First-principles data

r²SCAN+D3(BJ) predicts that PbP (P-3m1, No. 164) has a cell volume of 95.03 Å³ and a number of formula units Z of 2.

r²SCAN+SOC gives TiCdN2 (R-3m, No. 166) a cell volume (hexagonal axes, Z = 3) of 135.9 Å³.

RPBE predicts that rock-salt LaP (Fm-3m) has a cell volume of 227.7 Å³ and a number of formula units Z of 4.

r2SCAN predicts that paramelaconite (Cu4O3) has a cell volume (28 atoms) of 331.2 Å³.

PET-OMat-S (machine-learned potential) predicts that Mg3Pt2In2 (R-3m) has a cell volume (hexagonal axes, 21 atoms) of 412.5 Å³.

vdW-DF predicts that Al2GaAuCa (I4mm, No. 107) has a cell volume (10 atoms) of 210.9 Å³.

r2SCAN predicts that Pt5W (P-62m, No. 189) has a cell volume of 91.56 Å³ and a number of atoms in the cell of 6.

PBEsol predicts that AlGa2AsSe3 (Cm, No. 8) has a cell volume of 336.6 Å³, a number of atoms in the cell of 14 and a volume per atom of 24.04 Å³.

r2SCAN gives Ta3V3C (Fd-3m) a cell volume (112 atoms) of 1594 Å³ and a volume per atom of 14.23 Å³.

LDA gives GaB5N3P3 (P3m1, No. 156) a cell volume (Z = 1) of 113.8 Å³ and a volume per atom of 9.483 Å³.

r2SCAN gives BiTe2 (P-3m1, No. 164) a cell volume of 101.7 Å³, a number of atoms in the cell of 3 and a volume per atom of 33.90 Å³.

SevenNet-0 (machine-learned potential) gives SnGa (Pm-3m, No. 221) a cell volume of 47.74 Å³ and a number of atoms in the cell of 2.

PET-OMat-S (machine-learned potential) gives Cu2Ni (Immm, No. 71) a cell volume of 68.21 Å³, a number of atoms in the cell of 6 and a volume per atom of 11.37 Å³.

r2SCAN gives Ir2ScY (P4/mmm, No. 123) a cell volume (Z = 1) of 72.80 Å³.

rev-vdW-DF2 predicts that K3Cr2P3S12 (P21/c) (remark: it relaxed far from the starting structure) has a cell volume (80 atoms) of 2053 Å³.

PBE predicts that SiGe (Pm, No. 6) has a cell volume of 175.6 Å³ and a number of formula units Z of 4.

LDA predicts that GaAlIn3Y3N8 (Cm, No. 8) has a cell volume of 385.8 Å³ and a number of formula units Z of 2.

PET-OMat-S (machine-learned potential) predicts that elpasolite LuLiCs2Cl6 has a cell volume of 1168 Å³ and a number of formula units Z of 4.

r2SCAN gives Si15O8N14 (Cmc2_1, No. 36) a cell volume (Z = 4) of 1788 Å³.

r2SCAN gives Zn3Mg2STe4 (R3m, No. 160) a cell volume (hexagonal axes) of 849.7 Å³ and a number of formula units Z of 3.

PET-OMat-S (machine-learned potential) gives Pd2CaP2 (P4/mmm, No. 123) a cell volume (Z = 1) of 85.79 Å³ and a volume per atom of 17.16 Å³.

PET-OMat-S (machine-learned potential) predicts that Hf2NaCl6 (P-31m, No. 162) has a cell volume (9 atoms) of 223.0 Å³.

PBE gives BiTl3Br6 (P2_1/c, No. 14) a cell volume (20 atoms) of 784.8 Å³.

r²SCAN+rVV10 predicts that IrPtSnSiSb (P21) has a cell volume (Z = 16) of 1537 Å³.